Simulation summary

Crystal  Space group  Theory  Volume of the unit cell (Z = 2) [Å³]
PtTl₂Cl₄Br₂  #139  PET-MAD-S 1.6 (machine-learned potential)  501.2